First-principles data

compound	symmetry	theory	p-type pinning level E_pin − E_VBM [eV]	n-type doping limit below the CBM [eV]
CaLiP	P4/nmm	the study of doping limits (r2SCAN, against HSE06's band edges)	-0.53	-0.45
ZnGeF6	R-3	the study of doping limits (r2SCAN, against HSE06's band edges)	0.50	0.35